DFT results

amorphous Ta2O5-Ga2O3-HfO2 (19.8 mol% HfO2 and 15.3 mol% Ga2O3, balance Ta2O5) by r2SCAN+rVV10 (remark: a learned potential made the glass) => optical relative permittivity ε_opt 4.15, εs 16.7
(0 0 1) tetragonal Au2Si2Th surface (space group I4/mmm), half a layer of Au termination above Si by DFT-r2SCAN => work function φ 4.0 eV
triclinic AgCl6K2Sb (space group P-1) by r2SCAN+rVV10 => minimum Sb–Cl interatomic distance 2.65 angstrom, minimum Ag–Cl interatomic distance 2.68 angstrom, minimum K–Cl interatomic distance 3.12 angstrom
tetragonal Pd2Si2Sm (space group I4/mmm) by DFT-r2SCAN => orbital-resolved DOS at EF for Sm 5d (eV⁻¹ per Sm atom) 0.58, orbital-resolved DOS at EF for Pd 4d (eV⁻¹ per Pd atom) 0.30, orbital-resolved DOS at EF for Si 3p (eV⁻¹ per Si atom) 0.31
trigonal HfN6WZr4 (space group P3m1) by DFT-HSE06 => calculated band-gap energy 0.0 eV
orthorhombic Ba2H6Pt (space group Cmce) by DFT-r2SCAN => ∂Eg/∂p -46.1 meV/GPa, calculated band gap volume deformation potential 1.80 eV, calculated aV (lowest direct gap) 1.60 eV, bulk modulus of elasticity 39.0 GPa
cubic AlCuFeTi (space group F-43m) by DFT-r2SCAN => imaginary dielectric function ε2 (interband only) at 0.5 eV 52, imaginary dielectric function ε2 (interband only) at 0.75 eV 35, imaginary dielectric function ε2 (interband only) at 1 eV 28, imaginary dielectric function ε2 (interband only) at 1.25 eV 22, imaginary dielectric function ε2 (interband only) at 1.5 eV 20, imaginary dielectric function ε2 (interband only) at 2 eV 17
monoclinic C5H6N2OS (space group P2_1/c) by r2SCAN+rVV10 => 44 component of the elastic stiffness tensor in Voigt notation 8.3 GPa, 55 component of the elastic stiffness tensor in Voigt notation 18.6 GPa, 66 component of the elastic stiffness tensor in Voigt notation 5.2 GPa, 15 component of the elastic stiffness tensor in Voigt notation 7.1 GPa, 25 component of the elastic stiffness tensor in Voigt notation 4.9 GPa, 35 component of the elastic stiffness tensor in Voigt notation 15.9 GPa
4H-SiC(0001) with a Sr overlayer by r2SCAN with HSE06 band edges (remark: this method failed its lab check) => Schottky barrier Φn 1.61 eV, Schottky barrier Φp 1.52 eV
trigonal Al3AsPSb (space group P3m1) by PET-OMAD-S+D3(BJ) (machine-learned potential) => elastic constant C44 29.51 GPa, Hill-averaged Poisson ratio 0.299, theoretical Vickers hardness (Hv, empirical model) 4.856 GPa, isotropic aggregate VP 5.519 km s⁻¹, transverse acoustic velocity vT in polycrystalline form 2.958 km s⁻¹, Debye temperature ΘD from the average sound velocity 344.6 K
triclinic P4S13V2 (space group P-1), at 300 K by r2SCAN+rVV10 => cubic-to-harmonic force ratio in percent at classical thermal displacements 16, % of heat-carrying phonon scattering from 4ph processes 16, tunnelling contribution as a percentage of thermal conductivity 12
cubic LaRu2(100) grown on fcc Cu(100) by r2SCAN+rVV10 => work of interfacial separation 2.83 J m-2, minimum distance across the interface d_min 2.43 angstrom, contact potential difference Φ(LaRu2) − Φ(Cu) -0.857 eV